Simulation summary

Calculations on Tl3CeSb2Se6 [C2/m] with HSE06 yield a computed least direct gap of 1.29 eV.

With r2SCAN+U, we obtain for Cs4LaNp3O12 [I4/mmm] a mean Bader basin volume (Cs) of 28.5 Å³, a mean Bader basin volume (La) of 18.8 Å³, a mean Bader basin volume (Np) of 14.6 Å³ and a mean Bader basin volume (O) of 14.3 Å³.